DFT results

r²SCAN+rVV10 shifted to the HSE06 gap run on Rb2Ag2HfTe4 in C222 finished: n(0) = 2.48, electronic contribution to the dielectric constant = 6.14, refractive index n (λ = 589 nm) = 2.75, long-wavelength birefringence = 0.026, birefringence at 589 nm = 0.064, direct absorption onset at α = 1 μm⁻¹ = 2.62 eV
r²SCAN+U shifted to the HSE06 gap run on h-iron(II,III) oxide in #63 finished: n(0) = 2.53, electronic contribution to the dielectric constant = 6.42, refractive index n (λ = 589 nm) = 2.34, long-wavelength birefringence = 0.247, birefringence at 589 nm = 0.752, direct absorption onset at α = 1 μm⁻¹ = 1.77 eV [experimental value: Fe3O4 (Fd-3m): refractive index 2.42 (at 589 nm, 298 K)]
r²SCAN+U shifted to the HSE06 gap run on Cl₄Cs₂I₂U in #139 finished: n(0) = 1.75, electronic contribution to the dielectric constant = 3.07, refractive index n (λ = 589 nm) = 1.79, long-wavelength birefringence = 0.045, birefringence at 589 nm = 0.055, constringence = 27
r²SCAN+rVV10 shifted to the HSE06 gap run on C₂₄H₁₆Cl₄I₂N₄O₄Ru₂ in #2 finished: n(0) = 1.95, electronic contribution to the dielectric constant = 3.81, refractive index n (λ = 589 nm) = 2.05, long-wavelength birefringence = 0.399, birefringence at 589 nm = 0.490, constringence = 12
r²SCAN shifted to the HSE06 gap run on La(HCO2)3 in R3m finished: n(0) = 1.69, electronic contribution to the dielectric constant = 2.84, refractive index n (λ = 589 nm) = 1.70, long-wavelength birefringence = 0.014, birefringence at 589 nm = 0.018, constringence = 52
r²SCAN+rVV10 shifted to the HSE06 gap run on C₁₆H₁₈Cl₂N₂O₁₀Pd in #2 finished: n(0) = 1.73, electronic contribution to the dielectric constant = 2.99, refractive index n (λ = 589 nm) = 1.77, long-wavelength birefringence = 0.253, birefringence at 589 nm = 0.274, constringence = 27
r²SCAN+U shifted to the HSE06 gap run on FeGeF6 in P-1 finished: n(0) = 1.48, electronic contribution to the dielectric constant = 2.20, refractive index n (λ = 589 nm) = 1.49, long-wavelength birefringence = 0.006, birefringence at 589 nm = 0.006, constringence = 71
r²SCAN+U shifted to the HSE06 gap run on NiSnO3 in R3c finished: n(0) = 2.03, electronic contribution to the dielectric constant = 4.14, refractive index n (λ = 589 nm) = 2.09, long-wavelength birefringence = 0.027, birefringence at 589 nm = 0.029, constringence = 26
r²SCAN+rVV10 shifted to the HSE06 gap run on Ag₂Br₂ClRb in #11 finished: n(0) = 1.89, electronic contribution to the dielectric constant = 3.59, refractive index n (λ = 589 nm) = 1.95, long-wavelength birefringence = 0.035, birefringence at 589 nm = 0.052, constringence = 18
r²SCAN+U shifted to the HSE06 gap run on CrFO₄P in #2 finished: n(0) = 2.36, electronic contribution to the dielectric constant = 5.59, refractive index n (λ = 589 nm) = 2.85, long-wavelength birefringence = 0.622, birefringence at 589 nm = 1.221, direct absorption onset at α = 1 μm⁻¹ = 1.53 eV
r²SCAN+U+rVV10 shifted to the HSE06 gap run on Br₅FePb in #15 finished: n(0) = 2.09, electronic contribution to the dielectric constant = 4.38, refractive index n (λ = 589 nm) = 2.29, long-wavelength birefringence = 0.120, birefringence at 589 nm = 0.140, direct absorption onset at α = 1 μm⁻¹ = 1.77 eV
r²SCAN+U shifted to the HSE06 gap run on O₂₄TiV₁₅ in #1 finished: n(0) = 2.75, electronic contribution to the dielectric constant = 7.57, refractive index n (λ = 589 nm) = 2.90, long-wavelength birefringence = 0.222, birefringence at 589 nm = 0.708, direct absorption onset at α = 1 μm⁻¹ = 1.24 eV
r²SCAN+rVV10 shifted to the HSE06 gap run on BrClErH in #164 finished: n(0) = 2.03, electronic contribution to the dielectric constant = 4.11, refractive index n (λ = 589 nm) = 2.08, long-wavelength birefringence = 0.086, birefringence at 589 nm = 0.099, constringence = 29
r²SCAN shifted to the HSE06 gap run on Ag2HfF6 in P21/c finished: n(0) = 1.53, electronic contribution to the dielectric constant = 2.35, refractive index n (λ = 589 nm) = 1.55, long-wavelength birefringence = 0.013, birefringence at 589 nm = 0.014, constringence = 63
r²SCAN+rVV10 shifted to the HSE06 gap run on Ac₂GeI₂ in #164 finished: n(0) = 3.07, electronic contribution to the dielectric constant = 9.43, refractive index n (λ = 589 nm) = 2.46, long-wavelength birefringence = 0.553, birefringence at 589 nm = 0.872, direct absorption onset at α = 1 μm⁻¹ = 0.84 eV
r²SCAN+rVV10 shifted to the HSE06 gap run on KSnBr2F in P21/m finished: n(0) = 2.03, electronic contribution to the dielectric constant = 4.14, refractive index n (λ = 589 nm) = 2.13, long-wavelength birefringence = 0.310, birefringence at 589 nm = 0.377, constringence = 15